DFT results

- monoclinic SrBiFeTiO6 (Pc), transition: Néel: r²SCAN+U fit to orders mean-field Néel temperature by the fit to orders 600 K, Curie-Weiss temperature by the fit to orders -661 K, magnon bandwidth by the fit to orders 61 meV, magnon speed by the fit to orders 25.7 km/s